Calculated properties

With r2SCAN+rVV10, we obtain for Ba3SiO in Pnma a cell volume (20 atoms) of 607.6 Å³.
With DFT-LDA, we obtain for cristobalite-type AlO4P in I-4, No. 82 a cell volume (Z = 2) of 163.6 Å³ and a volume per atom of 13.63 Å³.
With HSE12s, we obtain for orthorhombic Ru10TaTi in Imm2, No. 44 a cell volume (Z = 2) of 327.8 Å³ and a volume per atom of 13.66 Å³.
Calculations on C22H22Ag2N8O6S2 in P-1 with r2SCAN+rVV10 yield a cell volume of 620.0 Å³ and a number of formula units Z of 1.